| Crystal | Symmetry | System | Method | Remark | Result |
|---|---|---|---|---|---|
| rhombohedral NaNi2AtO6 | R3, No. 146 | - | r2SCAN+U | - | principal component of the electric field gradient at the sodium site 0.70 ×10²¹ V/m²; quadrupole asymmetry parameter for sodium 0.00; absolute value of the nuclear quadrupole coupling constant of sodium 1.76 MHz; highest nuclear quadrupole resonance frequency of sodium 0.882 MHz; principal component of the electric field gradient at the astatine site -0.68 ×10²¹ V/m²; quadrupole asymmetry parameter for astatine 0.00 |
| monoclinic Y4Pd5Pt | C2/m, No. 12 | - | r2SCAN | - | DOS(E_F) 0.45 per eV per atom |
| rhombohedral Ba6Sc2W3O18 | R-3m, No. 166 | - | r2SCAN | - | atomic volume 14 Å3/atom |
| orthorhombic Sc6Ru5Ge | Immm, No. 71 | neutral Sc-site vacancy (next to 2 Ge, 6 Ru and 6 Sc), supercell of 24 atoms | r2SCAN | - | density of states within about 0.4 eV of the Fermi energy 0.517 states/eV per atom |
| monoclinic K3H5P4O14 | C2/c, No. 15 | - | r2SCAN | - | energy above the convex hull 0.0 meV/atom; cohesive energy 4.65 eV/atom; ρ 2.39 g/cc |
| AlGaN2(10-10) with an YIr overlayer | - | - | r2SCAN | - | interfacial energy 0.03 J/m^2 |
| NiPt2Au9 | C2/m | +1.5% biaxial strain in the (001) plane | PBEsol | without LO-TO splitting | highest phonon wavenumber at q = 0 (without LO–TO splitting) 191 cm^-1 |
| SrAlB3O7 | Cmme | electrons | r2SCAN with spin–orbit coupling | - | maximum PF/τ at 300 K 3.9 ×10¹⁰ W/(m K² s); maximum PF/τ at 600 K 12 ×10¹⁰ W/(m K² s); maximum PF/τ at 900 K 22 ×10¹⁰ W/(m K² s) |
| tetragonal Zr2MoSi2 | P4/mbm, No. 127 | - | r2SCAN | - | computed energy band gap 0.0 eV |
| triclinic Sc3TiO6 | P-1, No. 2 | - | r2SCAN+U | - | valence-band hole effective mass at an angle of 3° to c 3.9 m0; hole effective mass at 4° from the normal to the bc plane 14 m0 |
| BaLa2YRu | P4/mmm | - | r2SCAN | - | minimum lanthanum–ruthenium bond distance d_min 2.81 Å; minimum yttrium–ruthenium bond distance d_min 2.87 Å; minimum barium–yttrium bond distance d_min 3.98 Å |
| monoclinic KC3O4N3 | C2/m, No. 12 | - | r2SCAN shifted to the HSE06 gap | - | computed onset energy in excess of the band gap E_g 0.30 eV; direct optical absorption onset E_onset at 10 μm⁻¹ 1.97 eV; photovoltaic efficiency limit of a 0.5 μm film from direct optical transitions 20.0 % |
| monoclinic Zn3HfO5 | P21/c, No. 14 | - | r2SCAN | - | ρ 7.26 g/cc; signed distance to the hull of all other phases (positive above) 32 meV/atom; cohesive energy 5.10 eV/atom |
| monoclinic Lu(OH)2Cl | P21/m, No. 11 | - | r2SCAN+rVV10 | - | root mean square displacement (RMSD) of Lu along the crystallographic a axis at 298 K 0.072 Å; RMS atomic displacement (Lu, b axis, 298 K) 0.064 Å; r.m.s. amplitude of thermal vibration of Lu along the c-axis at T = 298 K 0.088 Å; root mean square displacement (RMSD) of O along the crystallographic a axis at 298 K 0.081 Å; RMS atomic displacement (O, b axis, 298 K) 0.086 Å; r.m.s. amplitude of thermal vibration of O along the c-axis at T = 298 K 0.088 Å |
| rhombohedral Mn3CrSe6 | R-3, No. 148 | - | r2SCAN | - | minimum manganese–selenium bond distance d_min 2.55 Å; minimum chromium–selenium bond distance d_min 2.56 Å |
| orthorhombic CaTi2O5 | Pmmn, No. 59 | evaluated at temperature T = 300 K | r2SCAN | - | median phonon mean free path for heat conduction 12 nm; median v_g (heat carriers) 3.1 km s⁻¹; median relaxation time τ of the heat carriers 3.6 ps |
| Pd6InSn | P4/mmm | - | r2SCAN | - | heat of formation -0.5 eV/atom |
| HfNi4P2 | P42/mnm | - | RPBE | −0.84 eV on another face | H adsorption energy minus CH3 adsorption energy (RPBE) -1.16 eV |
| hexagonal Sc4C2AsS | P-6m2, No. 187 | - | r2SCAN | - | average volume of scandium atoms by Bader partitioning 10.0 Å³; average volume of carbon atoms by Bader partitioning 18.1 Å³; average volume of arsenic atoms by Bader partitioning 27.3 Å³; average volume of sulfur atoms by Bader partitioning 23.3 Å³ |
| triclinic C11H6F5NO2 | P-1, No. 2 | - | r2SCAN+rVV10 | - | C 2p orbital occupancy per atom 2.4; occupied C 2p band centre relative to the VBM -5.32 eV; H 1s orbital occupancy per atom 0.6; occupied H 1s band centre relative to the VBM -6.10 eV; O 2p orbital occupancy per atom 4.6; occupied O 2p band centre relative to the VBM -4.28 eV |
| Na2ZnSiS4 | I-4 | - | r2SCAN shifted to the HSE06 gap | - | direct optical absorption onset E_onset at 1 μm⁻¹ 4.55 eV; computed onset energy in excess of the band gap E_g 0.13 eV; direct optical absorption onset E_onset at 10 μm⁻¹ 5.09 eV; α_dir(589 nm) 0.00 per μm; photovoltaic efficiency limit of a 0.5 μm film from direct optical transitions 0.0 % |
| monoclinic Sr(XeF2)3(PF6)2 | C2/m, No. 12 | (1 0 0) surface, top layer 3 F, then F, 2 Xe, F, 2 Xe, F (out of 3 F) and F, from the bulk band edges | r2SCAN+rVV10 | - | surface ionization potential 8.9 eV |
| Fm-3m MgO(100) on P63/mmc Al5C3N(0001) | - | - | r2SCAN+rVV10 with HSE06 band edges | - | valence band offset ΔE_v (positive if lower in Al5C3N) -2.54 eV; conduction band offset ΔE_c (positive if lower in Al5C3N) 1.85 eV |
| cubic TiV4O12 | P213, No. 198 | - | r2SCAN+U | - | ρ 2.76 g/cc; signed distance to the hull of all other phases (positive above) 40 meV/atom |
| gamma-lithium metaborate | - | - | r2SCAN | - | hydrostatic piezoelectric coefficient d_h 0.0 pC/N; largest shear piezoelectric strain constant 11.4 pC/N; maximum thickness-shear electromechanical coupling coefficient k² 4.1 %; figure of merit for sensing in a substrate-clamped film 13.9 GV/m |
| monoclinic Pt3CuZn | C2/c, No. 15 | - | r2SCAN | - | average volume of platinum atoms by Bader partitioning 16.9 Å³; average volume of copper atoms by Bader partitioning 10.3 Å³; average volume of zinc atoms by Bader partitioning 9.9 Å³ |
| triclinic Sn5PbSi4Ge2 | P1, No. 1 | - | HSE06 | - | effective mass of electrons 0.03 m0 |
| tetragonal Hg2CdF6 | P42/mnm, No. 136 | - | r2SCAN | - | principal component of the electric field gradient at the cadmium site 6.17 ×10²¹ V/m²; quadrupole asymmetry parameter for cadmium 0.05 |
| trigonal Ca3Ga3Si2NbO14 | P321, No. 150 | - | r2SCAN | - | frequency of the highest optical mode at Γ in the computed cell 997.1 cm^-1 |
| tetragonal LiAg | I41/amd, No. 141 | - | r2SCAN | - | 400–700 nm absorption cross section per volume of a sphere in water in the small-particle limit 28 μm²/μm³; 700–1350 nm absorption cross section per volume of a sphere in water in the small-particle limit 2.4 μm²/μm³ |
| Cu2MnCl4 | Cmmm | - | r2SCAN+U shifted to the HSE06 gap | - | RI (long-wavelength limit) 1.94; high-frequency relative permittivity 3.76; index of refraction at 589 nm 1.99; long-wavelength Δn 0.045; Δn at 589 nm 0.048; Abbe number (ν_d) 23 |
| Tl2PbAuBr6 | P-1 | - | r2SCAN+rVV10 | - | valence-band separation E_v1 − E_v2 within the VBM spin channel 0.49 eV |